First-principles data

r2SCAN+rVV10 run on Ta₂S [P3̄m1] finished: cell volume = 111.7 Å³, number of atoms in the cell = 6